| Crystal | Space group | Case | Method | Remark | Result | measured |
|---|---|---|---|---|---|---|
| double perovskite Ba2ScTaO6 | Fm-3m | - | r2SCAN | - | volumetric mass density 7.09 g cm⁻³; energy relative to competing phases -103 meV/atom; cohesive energy Ec 6.81 eV atom⁻¹ | - |
| CuSi2O5 | Pmma | - | r2SCAN+U | - | volumetric mass density 3.40 g cm⁻³; energy relative to competing phases 66 meV/atom | - |
| Nb5MoB12 | P6/mmm | - | r2SCAN | - | volumetric mass density 6.96 g cm⁻³; energy relative to competing phases 43 meV/atom; cohesive energy Ec 6.90 eV atom⁻¹; DOS at the Fermi level 0.38 per eV per atom | - |
| amorphous Ni73Si27 | - | - | r2SCAN | a learned potential made the glass | gravimetric density 7.715 g cm⁻³; average coordination number 12.013; mean bond length 2.470 Å; formation energy per atom -0.349 eV atom⁻¹ | - |
| Mg3(BO3)(OH)2F | Pm | - | r2SCAN+rVV10 | - | volumetric mass density 2.86 g cm⁻³; energy relative to competing phases -2 meV/atom; cohesive energy Ec 5.26 eV atom⁻¹ | - |
| Ca2AlTaO6 | P21/c | - | r2SCAN | - | volumetric mass density 5.76 g cm⁻³; energy relative to competing phases -31 meV/atom; cohesive energy Ec 6.64 eV atom⁻¹ | - |
| amorphous B51Ti25Al24 oxide | - | - | r2SCAN+rVV10 | a learned potential made the glass | gravimetric density 2.735 g cm⁻³; elastic modulus (E) 78.881 GPa; average cation CN 3.955; mean bond length 1.668 Å; formation energy per atom -2.873 eV atom⁻¹ | - |
| TaFeAl2 | Cm | - | r2SCAN | - | volumetric mass density 8.33 g cm⁻³; energy relative to competing phases 99 meV/atom; cohesive energy Ec 5.19 eV atom⁻¹; DOS at the Fermi level 0.64 per eV per atom | - |
| ordered ScAs0.5Sb0.5 | R-3m | - | r2SCAN | - | volumetric mass density 5.186 g cm⁻³; mean nearest-neighbor separation 2.804 Å; lattice parameter a 3.996 Å; length of lattice vector c 19.91 Å; minimum distance from Sc to any other atom 2.764 Å | - |
| Zn2Ti3O8 | P63mc | - | r2SCAN+U | - | volumetric mass density 4.70 g cm⁻³; energy relative to competing phases 42 meV/atom | ZnTi1.5O4 (alloy, spinel, Fd-3m): density = 4.52 g/cm³ (X-ray density) |
| Fe23O25 | P-1 | - | r2SCAN+U | - | volumetric mass density 5.63 g cm⁻³ | Fe0.92O (alloy, wustite, NaCl type, Fm-3m): density = 5.624 g/cm³ |
| InTa3N4 | Pm-3m | - | PBEsol | - | volumetric mass density 13.40 g cm⁻³; energy relative to competing phases 616 meV/atom; DOS at the Fermi level 0.53 per eV per atom | - |
| Nb3TiSi2Sn2 | P-3m1 | P-3m1 order with 20% unlike pairs | r2SCAN | - | volumetric mass density 6.758 g cm⁻³; mean nearest-neighbor separation 2.592 Å; lattice parameter a 3.627 Å; length of lattice vector c 26.76 Å | - |
| amorphous Al2O3-doped TiO2 (11.7 mol% Al2O3) | - | - | r2SCAN+rVV10 | a learned potential made the glass | specific mass 3.75 g cm⁻³ | - |
| Ca2La3Mg3 | Immm | - | r2SCAN | - | volumetric mass density 3.46 g cm⁻³ | - |
| Sm7VO4Se8 | Pbam | - | r2SCAN | - | volumetric mass density 6.77 g cm⁻³ | - |
| amorphous Co65Fe15B13Ta7 | - | - | r2SCAN | a learned potential made the glass | gravimetric density 9.351 g cm⁻³; average coordination number 12.455; mean bond length 2.487 Å; formation energy per atom 0.026 eV atom⁻¹ | - |
| amorphous W55Ir40Au5 | - | - | r2SCAN | a learned potential made the glass | specific mass 19.7 g cm⁻³ | - |
| CoNi2In3 | P4/mmm | - | r2SCAN | - | volumetric mass density 9.482 g cm⁻³; mean nearest-neighbor separation 2.698 Å; lattice parameter a 3.147 Å; length of lattice vector c 9.210 Å; average In-site bond length (first coordination sphere) 2.787 Å | - |
| ordered RbGa0.5Al0.5Sn2 | P2_1 | - | r2SCAN | - | volumetric mass density 5.03 g cm⁻³; energy relative to competing phases 68 meV/atom; cohesive energy Ec 2.79 eV atom⁻¹ | - |
| Ba2Au7Bi | P-4m2 | - | r2SCAN | - | volumetric mass density 12.2 g cm⁻³ | - |
| amorphous Al2O3-HfO2 (molar ratio 49.3:50.7) | - | - | r2SCAN+rVV10 | a learned potential made the glass | gravimetric density 5.761 g cm⁻³; elastic modulus (E) 153.882 GPa; average cation CN 5.145; mean bond length 1.929 Å; formation energy per atom -3.411 eV atom⁻¹ | - |
| K2BaTiS5 | P2_1 | - | rev-vdW-DF2 | - | volumetric mass density 3.15 g cm⁻³ | - |
| AgMn(PO4)2 | C2/m | - | r2SCAN+U | elastically unstable | volumetric mass density 4.23 g cm⁻³ | - |